Calculated properties

## Al₂PBr (space group P6̄m2)
DFT-LDA results
unit cell volume (Z = 2): 192.5 Å³